First-principles data

* Be2Ge2P3Sb (C2): GGA-PBEsol cell volume 303.1 Å³, number of formula units Z 2
* Ru-Rh compound RuRh4 (C2/m): r²SCAN cell volume 136.7 Å³, number of formula units Z 2
* Ti3V2Ge3 (titanium vanadium germanide) (P63/mcm): r²SCAN cell volume 242.2 Å³, number of atoms in the cell 16
* CdPbSi2O7 (C2): GGA-PBEsol cell volume (Z = 2) 277.9 Å³
* SnO2 (tin oxide) (P6222): r²SCAN cell volume (9 atoms) 204.6 Å³
* MnCoAs (manganese cobalt arsenide) (Pnma): r²SCAN cell volume 159.4 Å³, number of atoms in the cell 12, volume per atom 13.28 Å³
* Ba6SSe3Te2 (C2/m): revPBE0 cell volume 939.2 Å³, number of formula units Z 2
* AgGaSe2 (silver gallium selenide) (P-4m2): LAK cell volume 105.0 Å³, number of atoms in the cell 4
* PbLu5Y6O18 (P1): r²SCAN cell volume (60 atoms) 876.0 Å³
* Na5Mn2BiP2 (Cmcm): r2SCAN+rVV10 cell volume 995.2 Å³, number of formula units Z 4
* WP (tungsten phosphide) (I41md): MACE-MPA-0 (machine-learned potential) cell volume (8 atoms) 113.9 Å³
* Si2P2O (P-3m1): r2SCAN+rVV10 cell volume (Z = 1) 90.65 Å³, volume per atom 18.13 Å³
* C2La2Ni2SiSn (P4mm): r²SCAN cell volume 141.2 Å³, number of formula units Z 1
* NiAu3 (P4/mmm): EAM (force field) cell volume 62.13 Å³, number of atoms in the cell 4, volume per atom 15.53 Å³
* wurtzite AsIn (P63mc): GGA-PBE cell volume (Z = 2) 119.3 Å³, volume per atom 29.84 Å³
* Cu2S4SiTl2 (Ccce): r2SCAN+rVV10 cell volume 746.3 Å³, number of atoms in the cell 36, volume per atom 20.73 Å³
* Gd-Pt-In-Ga compound Gd2Pt3InGa4 (Cmc21): r²SCAN cell volume (Z = 4) 750.0 Å³
* Ti5MoC6 (C2/m): PET-OMat-S (machine-learned potential) cell volume 244.1 Å³, number of atoms in the cell 24, volume per atom 10.17 Å³
* FeAsO4 (Pc): r2SCAN+U cell volume (Z = 2) 204.8 Å³
* TaMoC2 (P-6): WC cell volume (Z = 3) 136.3 Å³
* Hf3MoN2 (Amm2): GGA-PBEsol cell volume (12 atoms) 171.2 Å³
* Cs2Ge3Te8Zn (P212121): rev-vdW-DF2 cell volume (Z = 4) 2017 Å³
* K2PdTe2 (Immm): r²SCAN cell volume 328.1 Å³, number of atoms in the cell 10
* GeIr2Si (P4/nmm): PET-OMat-S (machine-learned potential) cell volume (8 atoms) 118.2 Å³, volume per atom 14.78 Å³
* Ta4Rh5Sb5 (tantalum rhodium antimonide) (I-4): r²SCAN cell volume 577.9 Å³, number of atoms in the cell 28
* Sr(OH)2·2H2O (C2): r2SCAN+rVV10 cell volume 395.1 Å³, number of atoms in the cell 44
* CsAlF4 (cesium aluminum fluoride) (P-62m): r²SCAN cell volume 288.5 Å³, number of formula units Z 3, volume per atom 16.03 Å³
* Ta2NbN3 (tantalum niobium nitride) (P-3m1): PET-OMat-S (machine-learned potential) cell volume (Z = 2) 131.8 Å³
* Gd-Zn compound GdZn2 (Fd-3m): r²SCAN cell volume (24 atoms) 458.4 Å³
* Dy2S3 (Pnma): AM05 cell volume (20 atoms) 414.0 Å³
* AlVO4 (aluminum vanadium oxide) (I41md): r²SCAN cell volume (24 atoms) 222.2 Å³
* CSi3O8 (Fmm2): r²SCAN cell volume (Z = 4) 739.3 Å³, volume per atom 15.40 Å³